Computed values

When magnesium iron chromium oxide (Mg<sub>14</sub>FeCrO<sub>16</sub>) in Pmmm is calculated with r2SCAN+U, the average net Bader charge per Mg atom is 1.74 e, the average net Bader charge per Fe atom is 1.39 e, the average net Bader charge per Cr atom is 1.42 e and the average net Bader charge per O atom is -1.70 e.
We ran HSE06 on strontium copper silicide (SrCu<sub>2</sub>Si) in P6<sub>3</sub>/mmc and found that its E<sub>f</sub> is -0.29 eV per atom.
We ran r2SCAN+rVV10 on AgHIBr in R3m and found that its shortest H–Br bond length is 1.49 Å, its shortest H–I bond length is 2.32 Å and its shortest Ag–I bond length is 2.83 Å.
When Mg3PuN4 in #13 is calculated with r2SCAN, the ΔE<sub>hull</sub> is 43 meV per atom, the cohesive energy per atom is 4.48 eV per atom, the density is 6.83 g/cm³ and the ΔH<sub>f</sub> (incl. SOC) is -1.100 eV per atom.